Simulation summary

When Ta2Nb2As5P3 in P1, triclinic is calculated with GGA-PBEsol, the bulk elastic modulus is 152 GPa.
When Ni2SbTe2 in P63/mmc, hexagonal is calculated with r²SCAN+rVV10, the bulk elastic modulus is 54 GPa.